DFT results

| compound | space group | case | theory | remark | result |
|---|---|---|---|---|---|
| Ga7P5As2 | R3m | - | PET-MAD-S 1.6 (machine-learned potential) | - | ΔHf -0.5 eV atom⁻¹ |
| AgSiF6 | P-1 | at 600 K | r²SCAN | - | lattice thermal conductivity (κl) along [100] 1.9 W m⁻¹ K⁻¹; lattice contribution to the b-axis thermal conductivity 1.4 W m⁻¹ K⁻¹; c-axis lattice thermal conductivity 2.2 W m⁻¹ K⁻¹ |
| Mo2O5 | Pmmn | - | r2SCAN+U+rVV10 | - | root mean square displacement (RMSD) of Mo along the crystallographic a axis at 298 K 0.058 Å; rms displacement of Mo along the b axis at 298 K 0.058 Å; square root of the c-axis mean-square displacement (MSD) of Mo at 298 K 0.069 Å; root mean square displacement (RMSD) of O along the crystallographic a axis at 298 K 0.095 Å; rms displacement of O along the b axis at 298 K 0.087 Å; square root of the c-axis mean-square displacement (MSD) of O at 298 K 0.092 Å |
| PbGe3Sn2S2Se4 | Amm2 | - | rev-vdW-DF2 | doubtful: the gap is so narrow that the bands may be inverted | directionally averaged hole effective mass (harmonic mean) 0.179 m₀ |
| Ta3AlC2(0001)/SrBi2Ta2O9(110) interface | - | - | r2SCAN+rVV10 | - | shortest nearest-neighbour distance across the interface 1.91 Å; interfacial dipole 1.10 eV |
| BaCu3InS4 | Ama2 | Ba 3d5/2 core electrons | HSE | - | VBM-referenced binding energy (BE) 775.32 eV |
| Ga2GeTe | I-42d | (101)-oriented surface, terminated by half a layer of Te, with Ga beneath, from the bulk band edges | r2SCAN+rVV10 | - | surface electron affinity χ 4.3 eV |
| Lu2Cu(SO4)2(TeO3)2 | P-1 | - | r2SCAN and HSE06 | - | ion-clamped dielectric constant 3.14; ionic part of the relative permittivity 5.67; RI 1.77; birefringence δ 0.137; reflectance in the transparent region below the gap 0.078; electronic polarizability αe 29.3 Å³ per formula unit |
| IrAgBi6 | C2/m | - | r2SCAN+rVV10 | - | ΔHf 0.1 eV atom⁻¹ |
| Pd4Ge | Cmmm | - | r2SCAN+rVV10 | - | V/N 16 Å³ per atom |
| PtO | P42/mmc | electrons | r2SCAN+SOC | The undoped crystal's own electrons and holes change the coefficient by 10 μV/K or more up to 10²⁰ per cm³ at 300 K, up to 10²¹ at 600 K and up to 10²¹ at 900 K, and the second set's often at heavier doping and lower temperature too. Those values, of which some even have their sign reversed, hang on the overlap, and on giving electrons and holes the same relaxation time. r2SCAN can close a real gap | Seebeck coefficient S at T = 600 K and doping concentration 1e+18 cm⁻³ 49 μV/K; Seebeck coefficient S at T = 600 K and doping concentration 1e+19 cm⁻³ 47 μV/K; Seebeck coefficient S at T = 600 K and doping concentration 1e+20 cm⁻³ 25 μV/K; Seebeck coefficient S at T = 600 K and doping concentration 1e+21 cm⁻³ -94 μV/K |
| 2H-LiTaS2 | P63/mmc | - | r2SCAN+rVV10 | - | density 6.75 g cm⁻³; E_hull (compound itself excluded from the hull) -55 meV atom⁻¹; E_coh 5.49 eV atom⁻¹ |
| BiTi4S8 | F-43m | - | r2SCAN+SOC | - | m_orb(Ti) for M ∥ a -0.016 μB |
| SrMgZnGa2 | I-4m2 | (110) in-plane biaxial strain of -0.75% | HISS | - | V/N 22 Å³ per atom |
| Sr3CaS3O | P4/mmm | - | SG4 | - | bulk elastic modulus 58 GPa |
| MnFeB2 | Amm2 | - | r²SCAN | - | unit-cell parameter a 2.928 Å; length of lattice vector b 2.962 Å; cell length c 7.657 Å; density 6.621 g cm⁻³; mean NN distance 1.977 Å |
| V9Cu | Cmmm | (010)-oriented surface, t_film = 5.9 Å | GGA-PBEsol | - | electron work function 4.8 eV |
| AgAl5S8 | F-43m | calculated at 300 K | r²SCAN | - | phonon frequency at which cumulative κ_lat reaches 50% of the total 56 cm-1; phonon frequency at which cumulative κ_lat reaches 90% of the total 220 cm-1 |
| TaWSi4 | P4/mmm | - | r2SCAN, from the optical spectrum | - | intraband plasma energy ħω_p 3.98 eV |
| UVC2 | Pnma | - | r²SCAN | - | Fermi-level density of states g(EF) in the presence of SOC 0.95 per eV per atom |
| Mg2Cd2CoCu3 | P4/mmm | 2 + 2 superlattice | HSEsol | doubtful: differences from other cells or methods may come from unequal k-meshes, smearings or other settings | highest spin moment of any atom 1.917 μB |
| GaxB1−xN (x = 0.633) | P63mc | randomly mixed alloy | HSE | The cell didn't keep the structure that is given, since its atoms lie 0.28 Å (rms) from their sites, so its values are those of a distorted form | calculated energy gap including spin-orbit interaction 3.94 eV |
| Fe2PdP | Cmcm | - | r²SCAN | - | calculated band gap 0.0 eV |
| NiFeTa4O12 | Cmmm | - | r2SCAN+U | - | magnitude of ms(Ni) with SOC 1.72 μB; magnitude of ms(Fe) with SOC 3.47 μB |